First-principles data

With r2SCAN+U and HSE06, we obtain for Nb2NiMg2O8 [C2/c] a maximum polar LO phonon wavenumber of 868 1/cm. Calculations on Ba2Sc2O5 [Ima2] with DFT (r2SCAN) yield a maximum polar LO phonon wavenumber of 734 1/cm. With DFT (r2SCAN), we obtain for Y2O2(CN2) [P63/mmc] a maximum polar LO phonon wavenumber of 2229 1/cm. With r2SCAN and r2SCAN+rVV10, we obtain for TaAg3Se4 [P-43m] a maximum polar LO phonon wavenumber of 255 1/cm. Calculations on KTmS2 [R-3m] with DFT (r2SCAN) yield a maximum polar LO phonon wavenumber of 303 1/cm. With DFT (r2SCAN), we obtain for CaIn2O4 [Fd-3m] a maximum polar LO phonon wavenumber of 588 1/cm. Calculations on BaCuCO3F2 [Pbcm] with r2SCAN and HSE06 yield a maximum polar LO phonon wavenumber of 1584 1/cm. Calculations on Ag3P11 [Cm] with DFT (r2SCAN) yield a maximum polar LO phonon wavenumber of 482 1/cm. With r2SCAN and HSE06, we obtain for IrLiK3O4 [C2/c] a maximum polar LO phonon wavenumber of 708 1/cm. Calculations on CrGe2F6 [C2/c] with r2SCAN+U+rVV10 and HSE06 yield a maximum polar LO phonon wavenumber of 618 1/cm. With r2SCAN+U and HSE06, we obtain for Fe5O8 [C2/m] a maximum polar LO phonon wavenumber of 767 1/cm. Calculations on ordered BiSbTe1.5Se1.5 [R3m] with r2SCAN and r2SCAN+rVV10 yield a maximum polar LO phonon wavenumber of 185 1/cm. Calculations on IrSb2 [P2_1/c] with DFT (r2SCAN) yield a maximum polar LO phonon wavenumber of 234 1/cm. With DFT (r2SCAN), we obtain for HgOHF [P2_12_12_1] a maximum polar LO phonon wavenumber of 2970 1/cm. With r2SCAN+rVV10 and HSE06, we obtain for C20H18F4N2NiO6 [P-1] a maximum polar LO phonon wavenumber of 3237 1/cm. Calculations on Li7SbO6 [R3] with DFT (r2SCAN) yield a maximum polar LO phonon wavenumber of 784 1/cm. With r2SCAN+U and HSE06, we obtain for MgCoO3 [P-1] a maximum polar LO phonon wavenumber of 733 1/cm. With PBEsol+U, we obtain for CaV3O8 [C2/m] a maximum polar LO phonon wavenumber of 997 1/cm. Calculations on YSeF [Cmcm] with DFT (r2SCAN) yield a maximum polar LO phonon wavenumber of 411 1/cm. Calculations on Cs2Mo3O12Te [P6_3] with DFT (r2SCAN) yield a maximum polar LO phonon wavenumber of 947 1/cm. Calculations on CaZn(TeO3)2 [C2/c] with r2SCAN and r2SCAN+rVV10 yield a maximum polar LO phonon wavenumber of 812 1/cm. Calculations on RhCoSrO6 [P1] with r2SCAN+U and HSE06 yield a maximum polar LO phonon wavenumber of 685 1/cm. Calculations on LiGaRh4O8 [F-43m] with DFT (r2SCAN) yield a maximum polar LO phonon wavenumber of 637 1/cm. With DFT (r2SCAN), we obtain for alpha-Al2O3 [R-3c] a maximum polar LO phonon wavenumber of 906 1/cm. Calculations on K2ZnN4H8 [P-1] with DFT (r2SCAN) yield a maximum polar LO phonon wavenumber of 3476 1/cm. With r2SCAN and HSE06, we obtain for CuCaGe2O6 [C2/c] a maximum polar LO phonon wavenumber of 873 1/cm. Calculations on Li9NS3 [Pm-3m] with DFT (r2SCAN) yield a maximum polar LO phonon wavenumber of 559 1/cm. With r2SCAN+rVV10 and HSE06, we obtain for UO2Br [Cmcm] a maximum polar LO phonon wavenumber of 805 1/cm. Calculations on MgCo2S4 [Fd-3m] with DFT (r2SCAN) yield a maximum polar LO phonon wavenumber of 415 1/cm. With DFT (r2SCAN), we obtain for PtK2F6 [P-3m1] a maximum polar LO phonon wavenumber of 614 1/cm. Calculations on RbMgBO3 [P213] with DFT (r2SCAN) yield a maximum polar LO phonon wavenumber of 1391 1/cm.